* ordered Si0.125Ge0.875 (#115), -3% axial strain in the [110] direction: HSE06 lowest optical phonon frequency at Γ (imaginary shown as negative) 74.30 cm⁻¹